Simulation summary

Within PBEsol, NdTiGe (P4/nmm) is found to have a bulk modulus B of 78 GPa.
Within r2SCAN+U, Li4Mn3V3W2O16 (Cm) is found to have a bulk modulus B of 111 GPa.
Within r2SCAN, La5Pd2Al (I4/mcm) is found to have a bulk modulus B of 47 GPa.
TiSi3C4 (P-4m2) was studied in PBEsol, where its bulk modulus B equals 204 GPa.
praseodymium niobate (C2/c) was studied in r2SCAN, where its bulk modulus B equals 110 GPa.
GaAlPSb (P3m1) was studied in PBEsol, where its bulk modulus B equals 66 GPa.
Within r2SCAN+rVV10, Ba2GaSbO (P21/m) is found to have a bulk modulus B of 38 GPa.
Within r2SCAN, SmRu2Ge2 (I4/mmm) is found to have a bulk modulus B of 141 GPa.